Simulation summary

compound & symmetry & method & ρλ figure of merit along the worst transport axis [×10⁻¹⁶ Ω m²] \\
\hline
GaMo$_2$Ti & Ama2, no. 40 & DFT-r2SCAN & 16.2 \\